Computed values

K4ZnSb2 (space group R-3m) was studied in B1WC, where its mean atomic volume equals 42.0 Å³/atom.